At the PBEsol+DMFT level, Mn14FeGa in Amm2, #38 shows an electronic heat capacity coefficient γ of 112.66 mJ/(mol K²).
According to PBEsol+DMFT, ZrNb3Se8 in R-3m has an electronic heat capacity coefficient γ of 15.24 mJ/(mol K²).